LiTlO (R-3m, rhombohedral) by MACE-MPA-0+D3(BJ) (machine-learned potential) -> volume of the unit cell (hexagonal axes, 18 atoms) 296.3 Å³, volume per atom 16.46 Å³
FeNi5 (P-6m2) by DFT (PBEsol) -> unit cell volume 63.05 Å³, number of atoms in the cell 6
CsGeIBr₂ (Amm2, orthorhombic) by r²SCAN+rVV10 -> unit cell volume 372.8 Å³, number of formula units Z 2
Au₄ZnCd₃ (R-3m, rhombohedral) by DFT (PBEsol) -> conventional cell volume (hexagonal axes) 423.9 Å³, number of formula units Z 3
Ba₃HfNb₂O₉ (P4/mmm, tetragonal) by DFT (r2SCAN) -> unit cell volume (15 atoms) 209.9 Å³, volume per atom 14.00 Å³
SrCoAl2 (Cmcm) by DFT (r2SCAN) -> unit-cell volume (16 atoms) 332.6 Å³
alpha-quartz GeO2 (P3221) by MACE-MPA-0+D3(BJ) (machine-learned potential) -> unit cell volume (Z = 3) 123.9 Å³
CsNaMnH₆ (F-43m, cubic) by MACE-MPA-0 (machine-learned potential) -> unit-cell volume (Z = 4) 608.5 Å³
KAu3S2 (R-3m) by HSEsol -> cell volume (hexagonal axes) 571.3 Å³, number of formula units Z 3, volume per atom 31.74 Å³
AuInS₄ (C2/m, monoclinic) by HSEsol+SOC -> unit cell volume (12 atoms) 243.6 Å³, volume per atom 20.30 Å³
TiIr2O6 (P-421m) by DFT (r2SCAN) -> unit-cell volume 190.6 Å³, number of formula units Z 2
CaMgBiI (P3m1, trigonal) by r²SCAN+rVV10 -> unit cell volume (Z = 1) 139.4 Å³, volume per atom 34.84 Å³
GeSb₂Se₄ (R3m, rhombohedral) by rev-vdW-DF2 -> conventional cell volume (hexagonal axes) 545.4 Å³, number of atoms in the cell 21, volume per atom 25.97 Å³
Mg₂CdHgZn₂Te₆ (P2, monoclinic) by hybrid DFT (HSE06) -> unit cell volume 349.1 Å³, number of atoms in the cell 12
Sr2LiAgIn4Pb2 (Amm2) by DFT (r2SCAN) -> volume of the unit cell 552.6 Å³, number of formula units Z 2
double perovskite La₂FeCrO₆ (P2₁/c, monoclinic) by r²SCAN+U -> unit cell volume (20 atoms) 240.4 Å³
NbW₃Se₆Te₂ (P-6m2, hexagonal) by rev-vdW-DF2 -> unit-cell volume (Z = 1) 263.1 Å³, volume per atom 21.92 Å³
Ti₄Ta₂MoWAl₁₆ (Pm, monoclinic) by PET-OMAD-S (machine-learned potential) (remark: doubtful: the cells may differ in a second way, such as a distortion that only some of them made, so their differences needn't come from the stated change) -> cell volume (24 atoms) 369.8 Å³, volume per atom 15.41 Å³
CaCdO₂ (P4/mmm, tetragonal) by vdW-DF2 -> cell volume V 58.25 Å³, number of atoms in the cell 4
Ba₃W₂O₉ (R-3c, rhombohedral) by hybrid DFT (HSE06) -> unit cell volume (hexagonal axes) 1259 Å³, number of formula units Z 6
Ti₈Pt (I4/mmm, tetragonal) by DFT (r2SCAN) -> volume of the unit cell 298.5 Å³, number of atoms in the cell 18, volume per atom 16.59 Å³
GeSSe (P2/m, monoclinic) by r²SCAN+D3(BJ) -> cell volume V 128.1 Å³, number of formula units Z 2, volume per atom 21.36 Å³
NaZr₄Se₈ (R-3m, rhombohedral) by r²SCAN+rVV10 -> cell volume (hexagonal axes) 1021 Å³, number of atoms in the cell 39, volume per atom 26.19 Å³
Be₂Si₄C₅ (R3m, rhombohedral) by DFT (r2SCAN) -> unit cell volume (hexagonal axes, 33 atoms) 316.1 Å³, volume per atom 9.580 Å³